Calculated properties

Calculations on K2HgSiTe4 in I-42m (+0.75% uniaxial strain along [001]) with mBJ yield a m_e* of 0.42 m0.